Computed values

Formula	Symmetry	Method	Result
Ti5Si2N3	Immm, #71	PET-MAD-S 1.6 (machine-learned potential)	cell volume V (Z = 2) 241.7 Å³
CsCl-type LiHg	Pm-3m, #221	r2SCAN	cell volume V (2 atoms) 35.86 Å³
GeS2	I2_12_12_1, #24	r2SCAN+rVV10	cell volume V (Z = 12) 810.4 Å³
HoNi2Ge2	I4/mmm, #139	r2SCAN	cell volume V (Z = 2) 157.2 Å³
C30H30N2O16Y2	P-1, #2	r2SCAN+rVV10	cell volume V 777.6 Å³; number of atoms in the cell 80
Zr2Ni	I4/mcm, #140	EAM (force field)	cell volume V 213.4 Å³; number of formula units Z 4
SnGeSe4	P-3m1, #164	vdW-DF-C09	cell volume V 145.6 Å³; number of formula units Z 1
CdF2	P6_222, #180	PET-MAD-S 1.6 (machine-learned potential)	cell volume V (9 atoms) 282.9 Å³; volume per atom 31.43 Å³
tetragonal AgI	-	r2SCAN+D4	cell volume V 127.1 Å³; number of formula units Z 2
LaAgAu	Pmma	r2SCAN	cell volume V 147.5 Å³; number of formula units Z 2; volume per atom 24.59 Å³
Co4AgFe	Pmm2, #25	MACE-MPA-0 (machine-learned potential)	cell volume V 74.63 Å³; number of formula units Z 1
Mg3BeS2Se2	R3m, #160	r2SCAN+D3(BJ)	cell volume V (hexagonal axes) 526.3 Å³; number of formula units Z 3; volume per atom 21.93 Å³
Mn6Ga2CN	P4/mmm	PBE	cell volume V 108.9 Å³; number of formula units Z 1
Sc6Ni2Cd	Immm, #71	r2SCAN	cell volume V (36 atoms) 731.9 Å³
Cd3ZnS3Se	Imm2, #44	r2SCAN	cell volume V 787.9 Å³; number of formula units Z 4
Hg4CdSeTe4	I-4, #82	SevenNet-l3i5 (machine-learned potential)	cell volume V 712.7 Å³; number of formula units Z 2
Zn5BeSe4Br4	P-42m, #111	HSE06	cell volume V (Z = 1) 379.4 Å³
LiVMo3O12	Pm, #6	r2SCAN+rVV10	cell volume V (Z = 1) 211.3 Å³
monoclinic LaTaO4	-	PBEsol	cell volume V (Z = 4) 322.4 Å³; volume per atom 13.43 Å³
GaSiCN	P3m1, #156	PET-OMat-S (machine-learned potential)	cell volume V 44.06 Å³; number of formula units Z 1; volume per atom 11.02 Å³
In2GaAlSe6	C2/c, #15	PBEsol	cell volume V 1026 Å³; number of formula units Z 4; volume per atom 25.65 Å³
TiMn2	P6_3/mmc, #194	vdW-DF3-opt2	cell volume V (12 atoms) 148.0 Å³
Ce2Zn6Ge3	P-62m, #189	r2SCAN	cell volume V 206.7 Å³; number of atoms in the cell 11
BaSr2Nb6F20	C2/c, #15	r2SCAN	cell volume V 1912 Å³; number of formula units Z 4
Mn2Co3NiGe2	P-4m2, #115	r2SCAN	cell volume V 94.00 Å³; number of atoms in the cell 8; volume per atom 11.75 Å³
Eu2PtAsCl	R3m	r2SCAN	cell volume V (hexagonal axes, 15 atoms) 374.7 Å³
Mg6SbAs3	Cm, #8	PET-OMAD-S (machine-learned potential)	cell volume V 443.7 Å³; number of formula units Z 2
PrPt6B2	P6/mmm	r2SCAN	cell volume V (Z = 1) 149.0 Å³
Mn3FeGaSe6	P63	r2SCAN	cell volume V 557.7 Å³; number of atoms in the cell 22; volume per atom 25.35 Å³
TiRhCuAl	F-43m	BLYP	cell volume V 236.2 Å³; number of formula units Z 4; volume per atom 14.76 Å³
Mg3CoZn9Si5	P-62m, #189	PBE	cell volume V 283.1 Å³; number of formula units Z 1
GeZr3O8	R-3m, #166	PBEsol	cell volume V (hexagonal axes, Z = 3) 375.0 Å³